DFT results

SrNdCoO4 (space group I4mm) / DFT-PBEsol / cell volume 167.9 Å³ / number of atoms in the cell 14
orthorhombic Rh2GaSn3 (space group Cmmm) / DFT (r2SCAN) / unit cell volume (24 atoms) 458.4 Å³ / volume per atom 19.10 Å³
monoclinic BaSrCa2S8 (space group P2) / DFT (r2SCAN) / unit cell volume 308.8 Å³ / number of atoms in the cell 12
monoclinic Sr5CaSSe3Te2 (space group Cm) / SevenNet-0 (machine-learned potential) / volume of the unit cell 775.3 Å³ / number of atoms in the cell 24
trigonal Zr2TiS2Se4 (space group P3m1) / rVV10 / volume of the conventional unit cell 215.0 Å³ / number of atoms in the cell 9
Sc3W15In2 (space group P4/mmm) / DFT-PBE / volume of the unit cell 350.8 Å³ / number of formula units Z 1
monoclinic Rh4As4Te3S (space group Cm) / r2SCAN+D3(BJ)-ATM / unit-cell volume (24 atoms) 468.1 Å³
cubic RuAuZn2 (space group Fm-3m) / DFT (r2SCAN) / unit-cell volume 226.5 Å³ / number of atoms in the cell 16 / volume per atom 14.16 Å³
tetragonal ordered Si0.5Ge0.5 (space group P-4m2) / DFT (r2SCAN) / volume of the unit cell 170.9 Å³ / number of atoms in the cell 8
monoclinic Hg2GeSe4 (space group Pc) / r2SCAN+rVV10 / volume of the conventional unit cell 371.3 Å³ / number of atoms in the cell 14
beta-AlGaO3 (space group C2/m) / DFT-PBE / conventional cell volume (20 atoms) 204.1 Å³
hexagonal Ti6AlBSb (space group P-6) / DFT-PBE / volume of the conventional unit cell (9 atoms) 145.8 Å³ / volume per atom 16.20 Å³